crystal & symmetry & theory & remark & result \\
\hline
Zr5Bi & R32, rhombohedral & r2SCAN meta-GGA & - & unit cell volume (hexagonal axes, Z = 3) 422.5 Å³ \\
BaIn2P2 & R-3m, rhombohedral & PET-OMAD-S (machine-learned potential) & - & conventional cell volume (hexagonal axes) 410.7 Å³; number of atoms in the cell 15; volume per atom 27.38 Å³ \\
Mg2CrO5 & C2/m, monoclinic & r2SCAN meta-GGA & - & unit cell volume (32 atoms) 426.9 Å³ \\
LuTiBi & I4/mmm, tetragonal & r2SCAN meta-GGA & - & unit cell volume 290.6 Å³; number of formula units Z 4 \\
AlSi6 & Pmm2, orthorhombic & r2SCAN meta-GGA & - & cell volume 1519 Å³; number of atoms in the cell 77 \\
ZrCoGe & P6_3/mmc, hexagonal & r2SCAN meta-GGA & - & unit cell volume 93.14 Å³; number of atoms in the cell 6 \\
LaY2In3Se6 & C2/c, monoclinic & HSE06 hybrid DFT & - & unit cell volume (48 atoms) 1428 Å³ \\
BaAuGe2 & Cmcm & DFT (PBEsol) & - & volume of the unit cell 385.5 Å³; number of atoms in the cell 16 \\
Li2Ga2SeSTe2 & P1, triclinic & PET-OMAD-S+D3(BJ) (machine-learned potential) & - & volume of the unit cell (8 atoms) 190.8 Å³ \\
Ta2NiAl3 & R-3m, rhombohedral & r2SCAN meta-GGA & - & cell volume V (hexagonal axes, Z = 3) 263.0 Å³ \\
Nb10AgAu & C2/m & HSE06 hybrid DFT & - & volume of the unit cell (Z = 2) 424.7 Å³ \\
CoGe2 & Pnnm & r²SCAN+rVV10 & - & conventional cell volume (6 atoms) 88.93 Å³; volume per atom 14.82 Å³ \\
CdPo & F-43m, cubic & HSE06 hybrid DFT & - & unit cell volume (Z = 4) 308.4 Å³ \\
Ca15Mg(SeO3)16 & P1, triclinic & r²SCANh & - & unit cell volume 1118 Å³; number of formula units Z 1 \\
Tc2FeSi & Fm-3m, cubic & r2SCAN meta-GGA & - & cell volume 205.3 Å³; number of formula units Z 4 \\
Fr5HF4 & I4/m & r²SCAN+rVV10 & - & unit-cell volume 578.2 Å³; number of atoms in the cell 20 \\
Ti2V2Cu3 & P3m1, trigonal & HSE06 hybrid DFT & - & volume of the unit cell 94.59 Å³; number of atoms in the cell 7; volume per atom 13.51 Å³ \\
SrMgAl3Si & P3m1, trigonal & vdW-DF2 & - & unit-cell volume 136.5 Å³; number of formula units Z 1 \\
Na9Tl3NiCo7W6O32 & Cm & r²SCAN+U & - & cell volume V 1650 Å³; number of formula units Z 2 \\
ordered CdSe0.2Te0.8 & I-4, tetragonal & DFT-LDA & - & cell volume (20 atoms) 644.8 Å³ \\
Na2MnSe4 & I-42d, tetragonal & r2SCAN meta-GGA & - & unit cell volume 736.1 Å³; number of atoms in the cell 28 \\
TaS2 & P42/mnm & DFT-LDA & - & volume of the unit cell 114.5 Å³; number of formula units Z 2 \\
SrC18 & P-62m & r²SCAN+rVV10 & - & cell volume V (Z = 1) 184.3 Å³ \\
AlIn3AsSb3 & Cm, monoclinic & DFT (PBEsol) & - & cell volume V 503.6 Å³; number of atoms in the cell 16 \\
NbInF3 & Pm-3m, cubic & r2SCAN meta-GGA & doubtful: two programs disagree under PBEsol & volume of the unit cell 79.13 Å³; number of formula units Z 1 \\
Sn3S2Se4 & P3m1, trigonal & PBE+D3(BJ) & - & unit cell volume 220.8 Å³; number of formula units Z 1 \\
fcc Pt & - & GFN1-xTB (tight binding) & - & cell volume (4 atoms) 69.13 Å³ \\
BaSrTi2O6 & I4mm, tetragonal & SevenNet-0+D3(BJ) (machine-learned potential) & - & unit cell volume (20 atoms) 251.3 Å³; volume per atom 12.56 Å³ \\
Co3NiB4 & Cm, monoclinic & r2SCAN meta-GGA & - & conventional cell volume (Z = 2) 123.1 Å³ \\
ScHfN2 & P4/mmm & r2SCAN meta-GGA & - & volume of the conventional unit cell (4 atoms) 45.60 Å³; volume per atom 11.40 Å³ \\
Ru3Ag & P4/mmm, tetragonal & DFT (PBE) & - & volume of the unit cell 59.39 Å³; number of atoms in the cell 4 \\
TiNiGeSi & Pm & PET-OMat-S (machine-learned potential) & - & conventional cell volume (Z = 2) 115.5 Å³; volume per atom 14.44 Å³ \\